When rhombohedral SnGe$_7$Te$_8$ in R3m (for T = 300 K) is calculated with r2SCAN+rVV10, the frequency at which the normalised accumulated lattice thermal conductivity reaches 50% is 44 1/cm and the frequency at which the normalised accumulated lattice thermal conductivity reaches 90% is 112 1/cm. When CaZn4Sn3 in P4/mmm is calculated with r2SCAN, the NN Zn–Sn separation is 2.70 Å and the NN Ca–Zn separation is 3.57 Å.